| crystal | space group | case | method | result |
|---|---|---|---|---|
| ordered Mg0.75Hg0.25S | Pmn2_1 | holes | HSE06 with spin–orbit coupling | Seebeck coefficient at 900 K and a carrier concentration of 1e+18 cm⁻³ 787 μV K⁻¹; Seebeck coefficient at 900 K and a carrier concentration of 1e+19 cm⁻³ 589 μV K⁻¹; Seebeck coefficient at 900 K and a carrier concentration of 1e+20 cm⁻³ 391 μV K⁻¹; Seebeck coefficient at 900 K and a carrier concentration of 1e+21 cm⁻³ 202 μV K⁻¹ |
| C2H9N9O | P-1 | - | r²SCAN with spin–orbit coupling | valence-band spin splitting 0.00 meV; α (VB spin splitting) 0.00 eV Å; conduction-band spin splitting 0.00 meV; conduction-band spin-splitting coefficient α 0.00 eV Å |
| 2H-WS2 | P6_3/mmc | interstitial K (K_i) | DD-RSH-CAM | transition level ε(+/0) measured from the VBM 1.54 eV; transition level ε(+/0) measured down from the CBM 0.08 eV |
| Nb3WS6 | P6_322 | - | r²SCAN | orbital-resolved DOS at EF for Nb 4d (eV⁻¹ per Nb atom) 0.17; orbital-resolved DOS at EF for W 5d (eV⁻¹ per W atom) 0.96; orbital-resolved DOS at EF for S 3p (eV⁻¹ per S atom) 0.034 |